Calculated properties

- Hf3P4 (P-3m1): r²SCAN+rVV10 total spin moment 0.00 μB/formula unit
- LiPt3Cu (No. 156): r2SCAN total spin moment 0.00 μB/formula unit
- BaCaSn2 (No. 59): r2SCAN total spin moment 0.00 μB/formula unit
- NaCaZn2Ge2 (No. 164): r2SCAN total spin moment 0.00 μB/formula unit
- B2 NiMn (No. 221): LDA total spin moment 4.20 μB/formula unit
- Hg2IF3 (No. 156): r²SCAN+D4 total spin moment 0.00 μB/formula unit
- Cd2V3O8 (C2/m): TPSS (remark: another spin order may be lower) total spin moment 3.00 μB/formula unit
- Ba3PbSn4O12 (No. 160): r2SCAN total spin moment 0.00 μB/formula unit
- LiTa3O8 (C2/c): r2SCAN total spin moment 0.00 μB/formula unit
- LiScMg2 (No. 225): r2SCAN total spin moment 0.00 μB/formula unit
- Y3CuO6 (No. 65): r²SCAN+rVV10 total spin moment 0.00 μB/formula unit
- Nb4Ge4Sb3Te (P4mm): r2SCAN total spin moment 0.00 μB/formula unit
- CoAu3Ni3 (No. 44): HSE06 (remark: another spin order may be lower) total spin moment 4.86 μB/formula unit
- SmCoSb2 (No. 129): vdW-DF2 (remark: another spin order may be lower) total spin moment 6.32 μB/formula unit
- Fe2CoCu (No. 47): PBEsol (remark: another spin order may be lower) total spin moment 6.29 μB/formula unit
- Cs3NaPd2H4 (Cmcm): r2SCAN total spin moment 0.00 μB/formula unit